Computed values

| Crystal | Symmetry | Functional | Result |
|---|---|---|---|
| K<sub>2</sub>NaAlH<sub>6</sub> | Fm-3m, #225 | r2SCAN | cell volume 520.4 Å³; number of formula units Z 4; volume per atom 13.01 Å³ |
| Sr<sub>4</sub>SeTe<sub>2</sub>S | Cmmm, #65 | r2SCAN+rVV10 | cell volume 530.0 Å³; number of atoms in the cell 16 |
| Y<sub>2</sub>Ge<sub>3</sub>N<sub>4</sub> | Pma2, #28 | r2SCAN | cell volume (Z = 4) 540.0 Å³ |
| hcp Sn | P63/mmc | PET-MAD-S 1.6 (machine-learned potential) | cell volume (2 atoms) 54.16 Å³ |
| RbUF<sub>6</sub> | R-3, #148 | SevenNet-0 (machine-learned potential) | cell volume (hexagonal axes) 461.9 Å³; number of atoms in the cell 24; volume per atom 19.25 Å³ |
| As<sub>2</sub>O<sub>5</sub> | C2/c, #15 | r2SCAN | cell volume 318.6 Å³; number of atoms in the cell 28 |
| CsK<sub>3</sub>H<sub>4</sub>S<sub>4</sub> | R3m, #160 | PBEsol | cell volume (hexagonal axes) 884.2 Å³; number of formula units Z 3 |
| Y3Cu2Ag | P4/mmm | r2SCAN | cell volume (Z = 1) 130.6 Å³ |
| Ni<sub>5</sub>Al<sub>3</sub> | Pbam, #55 | MACE-MPA-0 (machine-learned potential) | cell volume (Z = 2) 186.4 Å³ |
| TiNb<sub>3</sub>V<sub>7</sub>Mo | R3m, #160 | r2SCAN | cell volume (hexagonal axes) 547.9 Å³; number of atoms in the cell 36; volume per atom 15.22 Å³ |
| Mn<sub>2</sub>SO<sub>6</sub> | P4<sub>2</sub>/mnm, #136 | PBE+U | cell volume (Z = 2) 179.8 Å³ |
| Pt2GeSi | Pmc21 | r2SCAN | cell volume 252.1 Å³; number of atoms in the cell 16 |
| BaPdBi<sub>2</sub> | Cmcm, #63 | PET-MAD-S 1.6 (machine-learned potential) | cell volume (Z = 4) 497.9 Å³ |
| TaRu<sub>5</sub>Si<sub>4</sub> | P4/mmm, #123 | SevenNet-0 (machine-learned potential) | cell volume 133.8 Å³; number of atoms in the cell 10 |
| NbFeSi | Pnma, #62 | PBEsol | cell volume 157.8 Å³; number of atoms in the cell 12 |
| Ru<sub>11</sub>Pt | Pmm2, #25 | RPBE | cell volume 169.4 Å³; number of formula units Z 1 |
| Si<sub>3</sub>GeO<sub>8</sub> | P3m1, #156 | rigid-ion Morse (force field) | cell volume 215.2 Å³; number of atoms in the cell 12 |
| Na<sub>2</sub>Ti<sub>6</sub>O<sub>13</sub> | C2/m, #12 | LDA | cell volume (Z = 2) 492.2 Å³ |
| ReBeB<sub>2</sub> | P-6m2, #187 | r2SCAN | cell volume (Z = 1) 35.92 Å³ |
| MgAuGa<sub>2</sub> | P6<sub>3</sub>/mmc, #194 | r2SCAN | cell volume (Z = 2) 146.6 Å³; volume per atom 18.32 Å³ |
| GaIn<sub>2</sub>PAs<sub>2</sub> | I-4m2, #119 | PET-MAD-S 1.6+D3(BJ) (machine-learned potential) | cell volume (Z = 2) 302.9 Å³; volume per atom 25.24 Å³ |
| Ca4TiN4 | P-1 | r2SCAN+rVV10 | cell volume (18 atoms) 279.5 Å³ |
| Na<sub>8</sub>Pd<sub>9</sub>Pb<sub>3</sub> | Cmm2, #35 | r2SCAN | cell volume 828.4 Å³; number of atoms in the cell 40 |
| TiWCrCo<sub>5</sub> | Amm2, #38 | PBEsol | cell volume (Z = 2) 181.6 Å³ |